PBEsol+DMFT run on RhCo2Cu2Al (Imm2) finished: electronic specific heat coefficient = 76.32 mJ/(mol K²)